| compound | space group | system | functional | remark | result |
|---|---|---|---|---|---|
| Cs2CuI2Cl4 | I4/mmm | - | r2SCAN+rVV10 | - | V/N 32.1 Å^3/atom |
| K$_4$HoAc$_3$S$_8$ | R$\bar{3}$m, rhombohedral | - | HSE06 | 4f levels left out | calculated band gap including spin-orbit coupling 3.39 eV |
| BaMgBiH | P3m1 | - | r2SCAN+rVV10 | - | ΔE$_{hull}$ 0.0 meV atom⁻¹; E$_{coh}$ per atom 3.04 eV per atom; ρ$_{calc}$ 5.85 g/cm³; formation energy per atom including spin-orbit coupling -0.795 eV per atom |
| PtCu2In | P4/mmm | - | PBEsol | - | ⟨ρλ⟩ (orientational average) 9.362 10⁻¹⁶ Ω m²; ρ$_{0λ}$ within the basal plane 8.900 10⁻¹⁶ Ω m²; ρ × λ parallel to the c axis 10.45 10⁻¹⁶ Ω m²; Hill-averaged Poisson ratio 0.355; polycrystalline P-wave velocity 4.323 km/s; transverse acoustic velocity v$_T$ in polycrystalline form 2.047 km/s |
| MoRh$_2$Pt$_4$ | C2/m, monoclinic | - | r2SCAN | - | partial DOS of Mo 4d states at E$_F$ per eV and Mo atom 0.67; partial DOS of Rh 4d states at E$_F$ per eV and Rh atom 0.92; partial DOS of Pt 5d states at E$_F$ per eV and Pt atom 0.72 |
| TaPd$_3$Au$_2$ | Cmmm, orthorhombic | - | r2SCAN | - | real dielectric function ε$_1$(633 nm) 6.2; imaginary part of the dielectric function at 633 nm 29 |
| Nb$_3$Cr$_2$Ru | P4/mmm, tetragonal | - | r2SCAN | - | 4d-projected electron count per Nb site in the occupied bands 4.1; normalized first moment of the occupied Nb 4d projected density of states about E$_F$ -2.53 eV; 3d-projected electron count per Cr site in the occupied bands 5.2; normalized first moment of the occupied Cr 3d projected density of states about E$_F$ -1.62 eV; 4d-projected electron count per Ru site in the occupied bands 7.3; normalized first moment of the occupied Ru 4d projected density of states about E$_F$ -3.19 eV |
| chalcopyrite ZnGeN$_2$ | - | (110) surface | r2SCAN | - | surface ionization potential 6.02 eV |
| LiYAuAl | F$\bar{4}$3m, cubic | - | HSE06 | - | CBM effective mass 0.48 mₑ |
| LaSn$_5$ | Immm, orthorhombic | - | r2SCAN | - | ε$_2$^inter(0.5 eV) 70; ε$_2$^inter(0.75 eV) 64; ε$_2$^inter(1 eV) 56; ε$_2$^inter(1.25 eV) 49; ε$_2$^inter(1.5 eV) 41; ε$_2$^inter(2 eV) 24 |
| TaZr$_2$Mo$_5$ | I4/mmm, tetragonal | - | PBEsol | - | V/N 16.8 Å^3/atom |
| ZrPSe | Immm | - | r2SCAN | without LO-TO splitting | highest-frequency Γ mode without LO–TO splitting 356 1/cm |
| K$_2$TlInBr$_4$ | P2/m, monoclinic | - | r2SCAN | - | V/N 36.7 Å^3/atom |
| NbNi$_3$–3C-SiC (110) interface | - | - | r2SCAN | - | specific interfacial energy 1.67 J m-2 |
| MoC (10$\bar{1}$0) (P$\bar{6}$m2)/TiN (100) (Fm$\bar{3}$m), coincidence cell 2 | - | - | r2SCAN+rVV10 | - | work of separation 2.28 J m-2; shortest nearest-neighbor distance across the interface 2.15 Å; work function of the film minus that of the substrate 2.71 eV |
| Ba$_2$LaTaO$_6$ | P2$_1$/c, monoclinic | - | r2SCAN shifted to the HSE06 gap | - | optical absorption edge at 1 μm⁻¹ (direct transitions only) 5.41 eV; calculated offset of the absorption onset above the band gap 0.30 eV; optical absorption edge at 10 μm⁻¹ (direct transitions only) 5.94 eV; coefficient of direct absorption for 589 nm light 0.00 per μm; ideal solar cell efficiency for a 0.5 μm thick absorber with direct absorption only 0.0 % |